Simulation summary

Task: estimate the r2SCAN result for CsAgTe (space group P4/nmm, #129).
Answer: formation energy -0.74 eV per atom

Task: estimate the r2SCAN+U result for Sr2La2CoFeO8 (space group Pm).
Answer: formation energy -2.81 eV per atom

Task: estimate the r2SCAN+D3(BJ) result for KCaBrI2 (space group P21/m, #11) (remark: doubtful: it includes the strain energy of another functional's geometry).
Answer: formation energy -2.11 eV per atom

Q: What does r2SCAN give for Hf2VAuC (space group P4/mmm)?
A: The formation energy is -0.63 eV per atom.